Calculated properties

Q: What does DFT (PBEsol) give for InGa3Sb4 (I-42m, tetragonal)?
A: The unit cell volume (16 atoms) is 479.6 Å³.